Calculated properties

CaMg₁₄Ti (P6̄m2) by r2SCAN meta-GGA → 11 component of the elastic stiffness tensor in Voigt notation 57.0 GPa, 12 component of the elastic stiffness tensor in Voigt notation 41.8 GPa, 13 component of the elastic stiffness tensor in Voigt notation 16.3 GPa, 33 component of the elastic stiffness tensor in Voigt notation 85.5 GPa, 44 component of the elastic stiffness tensor in Voigt notation 20.9 GPa